Simulation summary

compound  space group  method  result
Rb(NH3)2Cl  Ibam  r2SCAN+rVV10  mean Bader basin volume (Rb) 26.9 Å³; mean Bader basin volume (N) 18.2 Å³; mean Bader basin volume (H) 3.7 Å³; mean Bader basin volume (Cl) 33.0 Å³
Sr2Mg4Zn3Ga  P-4m2  r2SCAN  mean Bader basin volume (Sr) 21.9 Å³; mean Bader basin volume (Mg) 10.2 Å³; mean Bader basin volume (Zn) 40.7 Å³; mean Bader basin volume (Ga) 37.0 Å³
LaAg7Ga5  Imm2  r2SCAN  mean Bader basin volume (La) 22.3 Å³; mean Bader basin volume (Ag) 18.9 Å³; mean Bader basin volume (Ga) 16.1 Å³
Mn3FeP4  Pm  r2SCAN  mean Bader basin volume (Mn) 9.4 Å³; mean Bader basin volume (Fe) 9.7 Å³; mean Bader basin volume (P) 14.7 Å³
ErPtIn  P-62m  r2SCAN  mean Bader basin volume (Er) 15.7 Å³; mean Bader basin volume (Pt) 27.0 Å³; mean Bader basin volume (In) 20.7 Å³
MgMn2Si4O12  C2  r2SCAN+U  mean Bader basin volume (Mg) 5.1 Å³; mean Bader basin volume (Mn) 7.8 Å³; mean Bader basin volume (Si) 2.8 Å³; mean Bader basin volume (O) 14.5 Å³
Ba2Mg12Au7  P-6  r2SCAN  mean Bader basin volume (Ba) 27.6 Å³; mean Bader basin volume (Mg) 7.7 Å³; mean Bader basin volume (Au) 45.7 Å³
Ca5Cr3O13  P1  r2SCAN+U  mean Bader basin volume (Ca) 12.2 Å³; mean Bader basin volume (Cr) 7.3 Å³; mean Bader basin volume (O) 15.4 Å³
Cs2Co2Mo3O12  P2_12_12_1  r2SCAN+U  mean Bader basin volume (Cs) 35.3 Å³; mean Bader basin volume (Co) 9.1 Å³; mean Bader basin volume (Mo) 11.0 Å³; mean Bader basin volume (O) 16.5 Å³
Rb2MnI2Cl4  I4/mmm  r2SCAN+U+rVV10  mean Bader basin volume (Rb) 29.5 Å³; mean Bader basin volume (Mn) 10.0 Å³; mean Bader basin volume (I) 42.4 Å³; mean Bader basin volume (Cl) 30.7 Å³
MnIr5Al6  Cmmm  r2SCAN  mean Bader basin volume (Mn) 14.5 Å³; mean Bader basin volume (Ir) 23.7 Å³; mean Bader basin volume (Al) 4.3 Å³
CaGeF4  Amm2  r2SCAN  mean Bader basin volume (Ca) 11.8 Å³; mean Bader basin volume (Ge) 14.7 Å³; mean Bader basin volume (F) 14.4 Å³